Task: estimate the DFT-r2SCAN result for tetragonal Cr5Ge [P4/mmm].
Answer: magnetization M 0.34 Bohr magnetons per atom